DFT results

revPBE+D3 run on GGG garnet finished: volume of the conventional unit cell (160 atoms) = 1922 Å³
DFT-PBEsol run on Ba2AuAg3Pb4 (space group P-4m2) finished: unit cell volume (Z = 1) = 276.7 Å³
DFT-r2SCAN run on monoclinic Nb2Te5 (space group P21/m) finished: unit cell volume = 407.0 Å³, number of formula units Z = 2
DFT-r2SCAN run on orthorhombic Sc2ZrNiCu2Ga3 (space group Imm2) finished: unit cell volume (36 atoms) = 571.9 Å³, volume per atom = 15.89 Å³
r2SCAN+rVV10 run on orthorhombic Ag4Se (space group Pmn21) finished: unit cell volume (Z = 16) = 1461 Å³
DFT-r2SCAN run on tetragonal RhPdAs (space group P4/nmm) finished: cell volume V = 93.24 Å³, number of formula units Z = 2, volume per atom = 15.54 Å³
DFT-PBE run on tetragonal Zr2Co2Sn (space group P4/mbm) finished: unit cell volume = 170.5 Å³, number of formula units Z = 2
r2SCAN+rVV10 run on rhombohedral Mn3RuGaSb5 (space group R3m) finished: unit cell volume (hexagonal axes, Z = 3) = 676.5 Å³, volume per atom = 22.55 Å³
DFT-PBEsol run on LiNbO3-type zinc tin trioxide (space group R3c) finished: unit cell volume (hexagonal axes, Z = 6) = 338.6 Å³
DFT-PBE run on tetragonal WSeO6 (space group P4mm) finished: unit-cell volume (Z = 1) = 112.9 Å³
DFT-PBE run on Na3CuMn2S4 (space group I-42m) finished: unit cell volume = 454.4 Å³, number of formula units Z = 2
DFT-r2SCAN run on orthorhombic Ca2Pd2CuGe3 (space group Amm2) finished: cell volume V = 309.6 Å³, number of formula units Z = 2, volume per atom = 19.35 Å³
DFT-r2SCAN run on Ga4NP3 (space group Pmm2) finished: cell volume (8 atoms) = 141.7 Å³
SCAN+rVV10 run on orthorhombic Sr4Au6GaSi (space group Fmm2) finished: volume of the unit cell = 1161 Å³, number of formula units Z = 4
DFT-r2SCAN run on orthorhombic TaRu6Al5 (space group Cmmm) finished: unit cell volume (Z = 2) = 328.1 Å³, volume per atom = 13.67 Å³
DFT-r2SCAN run on tetragonal CdZnTe2 (space group I-42d) finished: volume of the unit cell = 509.9 Å³, number of atoms in the cell = 16, volume per atom = 31.87 Å³
DFT-PBEsol run on tetragonal KTiF4 (space group P4/mmm) finished: unit cell volume (Z = 1) = 98.16 Å³
PET-OMAD-S (machine-learned potential) run on tetragonal Ge4SSe3 (space group P4/mmm) finished: unit cell volume = 167.2 Å³, number of formula units Z = 1, volume per atom = 20.90 Å³
MACE-MPA-0+D3(BJ) (machine-learned potential) run on tetragonal KBa4Sb3O (space group I4/mcm) finished: cell volume = 1247 Å³, number of atoms in the cell = 36
DFT-PBEsol run on triclinic AlInGa4P3As3 (space group P1) finished: cell volume V (12 atoms) = 266.6 Å³, volume per atom = 22.22 Å³
r2SCAN+rVV10 run on CdI2-type rhodium ditelluride finished: volume of the conventional unit cell (Z = 1) = 72.27 Å³
DFT-PBEsol run on YSc3InN5 (space group Cm) finished: unit cell volume (Z = 2) = 242.1 Å³, volume per atom = 12.11 Å³
DFT-r2SCAN run on Mo6Zn3GeN2 (space group R32) finished: cell volume V (hexagonal axes) = 937.4 Å³, number of atoms in the cell = 72
DFT-r2SCAN run on Ba2SnBi2 (space group Immm) finished: unit cell volume = 384.6 Å³, number of atoms in the cell = 10
DFT-HSE06 run on CuCdAlS3 (space group C2221) finished: unit cell volume (24 atoms) = 499.0 Å³, volume per atom = 20.79 Å³
DFT-HSE06 run on rhombohedral PbTi2SnO6 (space group R3m) finished: unit cell volume (hexagonal axes) = 376.1 Å³, number of atoms in the cell = 30
DFT (LDA) run on rhombohedral Nb3V3Ir2 (space group R32) finished: volume of the conventional unit cell (hexagonal axes) = 354.4 Å³, number of atoms in the cell = 24
DFT-r2SCAN run on hexagonal Ba3Rh2CuAs3 (space group P-62m) finished: volume of the unit cell (9 atoms) = 227.9 Å³
r2SCAN+rVV10 run on tetragonal Mn2TeCl2 (space group I-4m2) finished: volume of the unit cell = 268.4 Å³, number of atoms in the cell = 10
DFT-PBEsol run on face-centered cubic palladium finished: cell volume = 58.11 Å³, number of atoms in the cell = 4
DFT-HSE06 run on orthorhombic Cs3RbCa2H8 (space group Amm2) finished: unit cell volume = 645.8 Å³, number of atoms in the cell = 28
r2SCAN+D3(BJ)-ATM run on rhombohedral CdGa4P4Se (space group R3m) finished: unit cell volume (hexagonal axes) = 642.3 Å³, number of formula units Z = 3